Computed values

r²SCAN+U run on CaFe3Ti4O12 [#204] (remark: the magnetic order is undecided) finished: magnetic moment = 0.60 μB per atom
hybrid DFT (HSE06) run on TiSi2Se6 [P-31m] finished: theoretical band gap = 0.00 eV
DFT (r2SCAN) run on Zr5AlSb3 [#193] finished: nearest neighbours (Zr–Al) = 2.77 Å, nearest neighbours (Zr–Zr) = 2.92 Å, nearest neighbours (Zr–Sb) = 2.97 Å
r²SCAN+U run on Ag3CuF6 [#2] finished: energy above hull = 23 meV/atom, density = 6.26 g/cm³
DFT (r2SCAN) run on Ba6Sr2Ir [#71] finished: nearest neighbours (Ba–Ir) = 3.04 Å, nearest neighbours (Ba–Sr) = 4.49 Å
r²SCAN+U run on Cd2CoNpO6 [P21/c] finished: magnetic moment = 0.40 μB per atom
DFT (r2SCAN) run on YInO3 [#167] finished: field gradient Vzz (O) = 4.26 ×10²¹ V/m², field gradient's asymmetry (O) = 0.41, quadrupole coupling size (O) = 2.64 MHz, highest NQR line (O) = 0.768 MHz
DFT (r2SCAN) run on TiNi4Sn3 [#139] finished: formation energy = -0.17 eV per atom